Calculated properties

With DFT-PBEsol, we obtain for Mg2GeO4 (space group Imma) (ε = +2% along [001], all other strain components zero) an energy relative to the unstrained cell of 2.827 meV/atom and a uniaxial stress, positive in tension of 4.281 GPa.
With DFT-PBEsol, we obtain for t-HfO2 (ε_biax = +3% in the (110) plane, all other strains zero) an energy relative to the unstrained cell of 25.63 meV/atom and a mean in-plane stress, positive in tension of 12.02 GPa.